{"compound": "Nb₂CN", "space_group": "Pmm2, orthorhombic", "method": "GGA-PBEsol", "unit cell volume [Å³]": 129.4, "number of atoms in the cell": 12, "volume per atom [Å³]": 10.78}
{"compound": "BaCaZr2O6", "space_group": "Fm-3m", "method": "GGA-PBEsol", "cell volume [Å³]": 570.9, "number of atoms in the cell": 40}